Calculated properties

Task: estimate the r2SCAN+rVV10 result for P4/nmm ZrSiSe(001)/I-42m Cu2CdSnTe4(103) (remark: this method failed a lab check: work of separation).
Answer: work per unit area to separate the interface into two free surfaces 0.24 J m⁻²

Task: estimate the r2SCAN with spin–orbit coupling result for MoAt3 [No. 193].
Answer: magnetic anisotropy constant K 1.45 MJ/m³ and MAE 1.4 meV per magnetic atom

Task: estimate the r2SCAN result for a (111)-oriented surface of SnAg3 [No. 225] (terminated by a half layer of Sn, with Ag beneath).
Answer: directionally averaged tensile surface stress 2.0 N/m

Task: estimate the r2SCAN result for ScCaSb [No. 139].
Answer: heat of formation -1.00 eV/atom

Task: estimate the r2SCAN result for YSrLi2F8 [No. 82].
Answer: g(E_F) 0.85 per eV per atom

Q: What does r2SCAN+rVV10 give for Cr2GaTe4 [No. 227] (remark: metallic, and in good metals electrons carry most of the heat)?
A: The Pugh ratio (K/G) is 2.56, the v_l is 3.73 km/s, the transverse elastic wave velocity v_t is 1.89 km/s, the Debye velocity is 2.12 km/s, the Debye characteristic temperature is 210 K and the κ_ph,min is 0.46 W/m-K.

Q: What does r2SCAN give for Co6Sc12Si [No. 204]?
A: The size of the Co NMR quadrupolar coupling C_Q is 60.7 MHz, the highest Co NQR frequency is 12.4 MHz and the electric field gradient (EFG) V_zz at silicon nuclei is 0.00 ×10²¹ V/m².

Task: estimate the HSE06 with spin–orbit coupling result for holes in CaHI [No. 129].
Answer: max. power factor/τ (Seebeck magnitude ≥ 100 μV/K, T = 600 K) 14 ×10¹⁰ W/(m K² s)

Q: What does r2SCAN give for RuMo2 [No. 139] (on the lattice of Ta2Ru) (remark: doubtful)?
A: The ρλ along the c-axis is 7.093 10⁻¹⁶ Ω m².

Task: estimate the PBEsol result for Cr2TaC2N [No. 38].
Answer: mean atomic volume 9.0 Å3/atom

Q: What does LDA give for CaNiAuSi2 [I-4m2]?
A: The heat of formation is -0.60 eV/atom.

Task: estimate the r2SCAN with spin–orbit coupling result for electrons in wurtzite BP [P63mc].
Answer: max. power factor/τ (Seebeck magnitude ≥ 100 μV/K, T = 300 K) 7.1 ×10¹⁰ W/(m K² s) and max. power factor/τ (Seebeck magnitude ≥ 100 μV/K, T = 600 K) 60 ×10¹⁰ W/(m K² s)